Simulation summary

Compound & Symmetry & Functional & Result \\
\hline
YMnAl$_4$ & Pmma, orthorhombic & r²SCAN & volume of the conventional unit cell 211.9 Å³; number of atoms in the cell 12 \\
CaY$_4$Ge$_3$O$_{13}$ & P6$_3$, hexagonal & r²SCAN & volume of the conventional unit cell 547.7 Å³; number of atoms in the cell 42; volume per atom 13.04 Å³ \\
Ag$_3$Al & P6$_3$/mmc, hexagonal & HSE & volume of the conventional unit cell (8 atoms) 135.9 Å³ \\
YSc2In3Se6 & C2/m & GGA-PBEsol & volume of the conventional unit cell (24 atoms) 604.7 Å³ \\